DFT results

With RPBE, we obtain for the (0001) facet of palladium aluminum germanide (Pd<sub>2</sub>Al<sub>2</sub>Ge) (P-3m1) (slab: large) a RPBE adsorption energy of CO of -0.18 eV.